Calculated properties

At the PBE+U level, Ga₉Eu₂Sr₃ (space group R-3m) shows a total spin moment per formula unit of 0.00 μB. According to r2SCAN+rVV10, K4Zn3F10 (space group I4/mmm) has a total magnetization per formula unit of 0.00 Bohr magnetons. According to HSE06, GaTiO₃ (space group R3c) (remark: another spin order may be lower) has a net moment per formula unit of 1.0 μB. According to r2SCAN+rVV10, Tl2NpPu2S6 (space group C2/m) has a total magnetic moment per formula unit of 13.00 μB. At the HSE06 level, MnGeI₄ (space group C2/m) (remark: other calculations of this phase find no net moment) shows a total magnetic moment of 5.00 μB/formula unit. According to r2SCAN, Pt₆MnW (space group P4/mmm) has a magnetic moment per formula unit of 3.9 μB. At the r2SCAN level, KRbCsTe₃ (space group Amm2) shows a total magnetic moment per formula unit of 0.00 μB. At the r2SCAN level, ZnBe₄Ni₅ (space group P4/mmm) shows a magnetic moment of 0.00 μB/formula unit. At the r2SCAN level, Nb₂ScC₃ (space group P-3m1) shows a magnetic moment of 0.00 μB per formula unit. According to r2SCAN+D4, FeAl (space group Pm-3m) (remark: in its own antiferromagnetic order) has a total magnetization of 0.00 μB per formula unit. According to r2SCAN, Sc5Ge2As (space group I4/mcm) has a magnetic moment of 2.18 μB per formula unit. At the r2SCAN+rVV10 level, Be₂P₂O₇ (space group C2/m) shows a net magnetic moment of 0.00 μB per formula unit.